First-principles data

1. Cs3Al2Sb3 (P21/m), Sb self-interstitial: r2SCAN+rVV10 with HSE06 band edges unpaired electrons (charge +1) 0.00, unpaired electrons (charge 0) 1, unpaired electrons (charge -1) 0.00